Simulation summary

When Mn$_2$Pd$_5$In (space group Pbam, orthorhombic) is calculated with DFT (r2SCAN), the NN Mn–Pd separation is 2.68 angstrom and the NN Pd–In separation is 2.69 angstrom.